r²SCAN+rVV10 predicts that C16H13BrOS (Cc) has a conduction-band effective mass of 5.90 mₑ. N12 predicts that In2Ti2O7 (C2/m) (remark: doubtful) has a conduction-band effective mass of 1.71 mₑ. r²SCAN+U predicts that Tl2NiPdCl6 (Fm-3m) has a conduction-band effective mass of 0.54 mₑ. DFT (r2SCAN) gives lunar caustic (P21212) a conduction-band effective mass of 2.40 mₑ. DFT (r2SCAN) predicts that AgZnAsS4 (I-4) (remark: doubtful) has a conduction-band effective mass of 0.31 mₑ. r²SCAN+rVV10 gives Ca4BiSbI2 (P2/m) a conduction-band effective mass of 0.42 mₑ. DFT (r2SCAN) gives MgLa2HfO6 (R3) (remark: doubtful) a conduction-band effective mass of 2.55 mₑ. PBEsol+D3(BJ) gives Rb3SbF6 (R3) ((0001) in-plane biaxial strain of +1%) (remark: doubtful) a conduction-band effective mass of 2.03 mₑ. r²SCAN+D3(BJ) predicts that lutetium triiodide (P63/m) (remark: doubtful: the differences between the cells may be largely numerical noise or rounding) has a conduction-band effective mass of 0.78 mₑ. DFT (r2SCAN) gives Pb3ZnSe2Te2 (R-3m) (remark: doubtful: the gap is so narrow that the bands may be inverted) a conduction-band effective mass of 0.16 mₑ. DFT (r2SCAN) gives Sc3Y2Al2N7 (R3m) a conduction-band effective mass of 0.31 mₑ. r²SCAN+rVV10+SOC predicts that CsCl3 (R-3m) (remark: doubtful) has a conduction-band effective mass of 0.98 mₑ. r²SCAN+U gives RbSrUO4 (I4mm) a conduction-band effective mass of 3.50 mₑ. r²SCAN+rVV10 gives In2CrGeSe6 (C2/c) a conduction-band effective mass of 1.70 mₑ. DFT (r2SCAN) gives NaTlCa2F8 (Pmmm) a conduction-band effective mass of 1.00 mₑ. DFT (r2SCAN) gives silver orthothiophosphate (Pmn21) a conduction-band effective mass of 0.26 mₑ. r²SCAN+rVV10 gives silver tetrafluoroaurate (C2/c) a conduction-band effective mass of 13.00 mₑ. DFT (r2SCAN) predicts that ordered CrBr3.5Cl0.5 (Cm) (remark: doubtful) has a conduction-band effective mass of 1.87 mₑ. DFT (r2SCAN) predicts that PtGeAs (Pbca) has a conduction-band effective mass of 0.79 mₑ. DFT (r2SCAN) gives bismuth indate (Pna21) (remark: doubtful) a conduction-band effective mass of 0.90 mₑ. DFT (r2SCAN) predicts that LiTa2SbO8 (Cmmm) has a conduction-band effective mass of 0.95 mₑ. mTASK gives Au2GeSe3 (Cmc21) a conduction-band effective mass of 0.43 mₑ. PBEsol+D3(BJ) gives ZnSnO3 (R32) a conduction-band effective mass of 0.18 mₑ. r²SCAN+rVV10 gives K2AgIrCl6 (R-3) a conduction-band effective mass of 0.70 mₑ. DFT (r2SCAN) predicts that HgIn2Se2Te2 (C2) has a conduction-band effective mass of 0.11 mₑ. DFT-PBEsol predicts that ordered ZnS0.4Se0.2Te0.4 (Cm) has a conduction-band effective mass of 0.11 mₑ. DFT (r2SCAN) gives Nb3AsP6O24 (R3) a conduction-band effective mass of 8.00 mₑ. DFT (r2SCAN) gives BaZnMo2O8 (P-3m1) a conduction-band effective mass of 5.50 mₑ. sX-LDA gives RbHg2ScTe4 (I222) a conduction-band effective mass of 0.45 mₑ. DFT (r2SCAN) predicts that Pb2Mg(BO3)2 (C2/m) has a conduction-band effective mass of 0.52 mₑ. r²SCAN+rVV10 predicts that CaNTe (P21/c) has a conduction-band effective mass of 1.50 mₑ. DFT (r2SCAN) gives IrCuCdH6 (C2) a conduction-band effective mass of 0.57 mₑ.